Task: estimate the HSE06 + SOC result for Pt$_2$SeS (space group P-4m2, no. 115).
Answer: σ/τ at zero doping and T = 900 K 0.0027 ×10¹⁸ per Ω m s

Task: estimate the DFT (PBEsol) result for Hf$_2$Pt$_2$GaSb (space group I-42d, no. 122).
Answer: lowest zone-center optical phonon frequency (negative if imaginary) 94.15 cm-1

Q: What does MACE-MPA-0 (machine-learned potential) give for Sc2GaP (space group Cmcm)?
A: The Hill-averaged shear modulus G$_H$ is 50.22 GPa, the aggregate Young's modulus Y (VRH) is 125.6 GPa, the Poisson's ratio (Voigt–Reuss–Hill average) is 0.250, the isotropic aggregate V$_P$ is 6.118 km s⁻¹, the polycrystalline transverse sound velocity is 3.531 km s⁻¹ and the Debye temperature from elastic constants is 432.6 K.

Task: estimate the r2SCAN meta-GGA result for In$_3$Ga$_2$F$_9$ (space group R-3c, no. 167).
Answer: average Bader volume of In 28.3 Å³, average Bader volume of Ga 6.7 Å³ and average Bader volume of F 14.7 Å³

Q: What does r2SCAN meta-GGA give for the Li$_4$MgGe(0001) surface (space group P6/mmm, no. 191)?
A: The surface energy σ is 0.8 J m⁻².

Q: What does r2SCAN+rVV10 give for tetragonal Si$_3$Ge(112) [diamond structure (110)] covered by face-centered cubic Au(110), lattice match 3?
A: The shortest interfacial contact distance is 2.34 Å and the interface dipole is 0.0323 eV.

Task: estimate the r2SCAN meta-GGA result for the CaMg$_5$As$_4$(11-20) surface (space group P-3m1, no. 164) (film thickness 6.4 Å).
Answer: surface ionization potential (IP) 4.7 eV

Q: What does r2SCAN meta-GGA give for GaAl$_3$ (space group Pmmm, no. 47)?
A: The DOS at the Fermi level is 0.38 per eV per atom.

Task: estimate the r2SCAN meta-GGA result for MgAg$_6$Ga (space group P-1, no. 2).
Answer: R at λ = 450 nm 75 %, R at λ = 550 nm 81 %, R at λ = 633 nm 85 % and R at λ = 650 nm 85 %

When CaF2 (Fm-3m) is measured, the exciton binding energy is 1 eV (single crystal, from exciton peak to conduction band bottom, spectra accuracy about 0.6 eV, X-ray emission/quantum yield spectra) and the refractive index is 1.43 (typical value).
Q: What does HSE06+BSE give for cubic calcium difluoride?
A: The lowest direct exciton binding energy is 1.325 eV, the excitation energy of the lowest-lying bright excitonic state is 8.271 eV and the real part of the complex refractive index at 589 nm with excitonic effects is 1.571.

Q: What does r2SCAN meta-GGA give for melt-quenched amorphous Cu$_{25}$Nb$_{18.8}$Ni$_{18.8}$Ti$_{18.8}$Zr$_{18.8}$ (remark: a learned potential made the glass; this method failed its lab check)?
A: The κ$_e$ + κ$_{ph}$ at 300 K is 5.34 W m-1 K-1, the electronic part of the thermal conductivity (κ$_{el}$) at 300 K is 4.64 W m-1 K-1 and the vibrational thermal conductivity at 300 K is 0.70 W m-1 K-1.

Task: estimate the r2SCAN meta-GGA result for BiSc2AlN4 (space group Pmmm).
Answer: lowest zone-center optical phonon frequency (negative if imaginary) -235.6 cm-1

Task: estimate the optB86b-vdW result for GeS (germanium(II) sulfide) (space group P6$_3$mc, no. 186).
Answer: exfoliation energy (E$_{exf}$) 27.7 meV Å⁻²

Task: estimate the r2SCAN, from the optical spectrum result for MnFe$_2$Ge$_3$ (space group Cmmm, no. 65).
Answer: ω$_p$,intra 2.98 eV

Task: estimate the r2SCAN meta-GGA result for TiTa (space group P4/nmm).
Answer: formation energy per atom 0.1 eV/atom

Task: estimate the DFT (PBEsol) result for ScBi2SbS6 (space group P1) (+2.4% uniaxial strain along [001], other dimensions held).
Answer: lowest zone-center optical phonon frequency (negative if imaginary) 38.09 cm-1, one-third of the trace of the high-frequency dielectric tensor 10.96 and direction-averaged n(0) 3.310